When Ga$_4$GeSb$_2$Se (I$\bar{4}$2m) is calculated with r²SCAN+rVV10, the lattice thermal conductivity in its best direction at 300 K by the Boltzmann equation in r2SCAN is 10.28 W/(m K). When SrMg2MoN4 (Pmn21) is calculated with HSE06, the calculated band gap is 3.97 eV. When triclinic HfZrO$_4$ (001) [baddeleyite (001)]/tetragonal SnO (001) is calculated with r²SCAN+rVV10, the work of separation is 0.78 J/m², the shortest distance across is 3.03 Å and the interface dipole is 0.69 eV. When ScTiRhPt (F-43m) is calculated with r2SCAN, the nearest neighbours (Sc–Pt) is 2.76 Å, the nearest neighbours (Sc–Rh) is 2.76 Å and the nearest neighbours (Ti–Rh) is 2.76 Å. We ran r²SCAN+rVV10 on AuAg$_2$Te$_2$ (C2/m) and found that its unscreened plasma energy of free electrons is 4.58 eV, its least unscreened plasma energy over polarisations is 1.31 eV, its lowest plasmon is 11.46 eV, its interband onset is 0.43 eV and its sunlight absorbed by an opaque piece is 51 %. We ran PBEsol on NiFeAs (P$\bar{6}$2m) (120° spin structure) and found that its net magnetic moment is 0.00 μB/atom. When the (110) PtAsP surface (P2$_1$3) (outermost layer As, subsurface Pt$_2$AsP, from the bulk band edges) is calculated with HSE06, the surface ionization energy is 5.31 eV. When Pt$_2$NaSe$_3$ (P6$_3$mc) is calculated with r2SCAN (remark: signs depend on the cell's orientation), the piezoelectric strain coefficient (d15) is -6.8 pC/N, the piezoelectric strain coefficient (d31) is 0.0 pC/N and the piezoelectric strain coefficient (d33) is 0.8 pC/N.